First-principles data

Within DFT (r2SCAN), GdTa7O19 in P-6c2 is found to have a fraction of the positive contribution to thermal expansion canceled by modes with negative Grüneisen parameters at room temperature (r2SCAN) of 2 % and a fully quasi-harmonic mean linear thermal expansivity at room temperature computed with r2SCAN of 6.1 ×10⁻⁶ K⁻¹.

Within DFT (r2SCAN), cadmium thioaluminate in Imma is found to have a fraction of the positive contribution to thermal expansion canceled by modes with negative Grüneisen parameters at room temperature (r2SCAN) of 15 %.